* Fr2ThSe3 [C2/m]: r²SCAN+rVV10 avg. Bader vol. (Fr) 43.8 Å^3, avg. Bader vol. (Th) 23.1 Å^3, avg. Bader vol. (Se) 40.5 Å^3
* RbTcO2F4 [P-42_1m]: r²SCAN+rVV10 avg. Bader vol. (Rb) 26.6 Å^3, avg. Bader vol. (Tc) 8.4 Å^3, avg. Bader vol. (O) 18.2 Å^3, avg. Bader vol. (F) 16.5 Å^3
* Y5Ga2As [I4/mcm]: r²SCAN avg. Bader vol. (Y) 19.2 Å^3, avg. Bader vol. (Ga) 32.8 Å^3, avg. Bader vol. (As) 36.9 Å^3
* FePt [I41/amd]: r²SCAN avg. Bader vol. (Fe) 10.2 Å^3, avg. Bader vol. (Pt) 17.8 Å^3
* Mg9Fe3Al8Si12O48 [P1]: r²SCAN+U avg. Bader vol. (Mg) 5.0 Å^3, avg. Bader vol. (Fe) 9.6 Å^3, avg. Bader vol. (Al) 3.1 Å^3, avg. Bader vol. (Si) 2.8 Å^3, avg. Bader vol. (O) 13.0 Å^3
* Ba2P6O17 [P21]: r²SCAN avg. Bader vol. (Ba) 24.5 Å^3, avg. Bader vol. (P) 3.0 Å^3, avg. Bader vol. (O) 16.9 Å^3
* Y4PtTe2Se [P2/m]: r²SCAN+rVV10 avg. Bader vol. (Y) 16.2 Å^3, avg. Bader vol. (Pt) 36.7 Å^3, avg. Bader vol. (Te) 40.4 Å^3, avg. Bader vol. (Se) 32.5 Å^3
* TlPaI6 [C2/m]: r²SCAN+rVV10 avg. Bader vol. (Tl) 33.2 Å^3, avg. Bader vol. (Pa) 20.8 Å^3, avg. Bader vol. (I) 51.3 Å^3
* Zr5Co2Au [I4/mcm]: r²SCAN avg. Bader vol. (Zr) 16.3 Å^3, avg. Bader vol. (Co) 20.6 Å^3, avg. Bader vol. (Au) 29.2 Å^3
* Rb3ZrTe3 [C2/m]: r²SCAN+rVV10 avg. Bader vol. (Rb) 32.0 Å^3, avg. Bader vol. (Zr) 19.7 Å^3, avg. Bader vol. (Te) 61.1 Å^3
* Y12MgFe6 [Im-3]: r²SCAN avg. Bader vol. (Y) 22.1 Å^3, avg. Bader vol. (Mg) 40.2 Å^3, avg. Bader vol. (Fe) 28.4 Å^3
* Sc3Ag2Al4 [C2/m]: r²SCAN avg. Bader vol. (Sc) 12.2 Å^3, avg. Bader vol. (Ag) 28.0 Å^3, avg. Bader vol. (Al) 18.9 Å^3
* RbAgIrF6 [C2]: r²SCAN avg. Bader vol. (Rb) 27.7 Å^3, avg. Bader vol. (Ag) 21.8 Å^3, avg. Bader vol. (Ir) 12.4 Å^3, avg. Bader vol. (F) 16.3 Å^3
* CsBaZnF6 [Imma]: r²SCAN avg. Bader vol. (Cs) 36.7 Å^3, avg. Bader vol. (Ba) 24.6 Å^3, avg. Bader vol. (Zn) 7.5 Å^3, avg. Bader vol. (F) 16.3 Å^3
* Sc4Hf2Sn3N3 [C2/c]: r²SCAN avg. Bader vol. (Sc) 10.7 Å^3, avg. Bader vol. (Hf) 14.6 Å^3, avg. Bader vol. (Sn) 29.3 Å^3, avg. Bader vol. (N) 14.0 Å^3
* SrCaFe2As2F2 [P4mm]: r²SCAN avg. Bader vol. (Sr) 16.9 Å^3, avg. Bader vol. (Ca) 12.7 Å^3, avg. Bader vol. (Fe) 13.3 Å^3, avg. Bader vol. (As) 27.8 Å^3, avg. Bader vol. (F) 13.7 Å^3
* K4P21I [Cmcm]: r²SCAN+rVV10 avg. Bader vol. (K) 23.0 Å^3, avg. Bader vol. (P) 24.8 Å^3, avg. Bader vol. (I) 66.5 Å^3
* RbGdS2 [R-3m]: r²SCAN+rVV10 avg. Bader vol. (Rb) 27.3 Å^3, avg. Bader vol. (Gd) 16.9 Å^3, avg. Bader vol. (S) 33.0 Å^3
* Sr6Pd2Cu [C2/m]: r²SCAN+rVV10 avg. Bader vol. (Sr) 33.5 Å^3, avg. Bader vol. (Pd) 50.0 Å^3, avg. Bader vol. (Cu) 49.1 Å^3
* Zr2CoAl3 [P6_3/mmc]: r²SCAN avg. Bader vol. (Zr) 16.3 Å^3, avg. Bader vol. (Co) 21.4 Å^3, avg. Bader vol. (Al) 15.2 Å^3
* AcP3N6 [Ibam]: r²SCAN avg. Bader vol. (Ac) 22.4 Å^3, avg. Bader vol. (P) 5.3 Å^3, avg. Bader vol. (N) 17.7 Å^3
* Sc2Pd3 [Cmcm]: r²SCAN avg. Bader vol. (Sc) 10.5 Å^3, avg. Bader vol. (Pd) 21.5 Å^3
* Sc3Ag4Si4 [Immm]: r²SCAN avg. Bader vol. (Sc) 12.0 Å^3, avg. Bader vol. (Ag) 19.3 Å^3, avg. Bader vol. (Si) 20.1 Å^3
* CaLa5Pt6 [Immm]: r²SCAN avg. Bader vol. (Ca) 13.8 Å^3, avg. Bader vol. (La) 20.5 Å^3, avg. Bader vol. (Pt) 28.5 Å^3